Calculated properties

crystal, symmetry, functional, result
AcZn₂PN₄, I4̄2m, PET-MAD-S 1.6+D3(BJ) (machine-learned potential), unit cell volume (16 atoms) 195.4 Å³
Cs₂AgMnF₆, Fm3̄m, PBEsol, unit-cell volume 664.8 Å³; number of formula units Z 4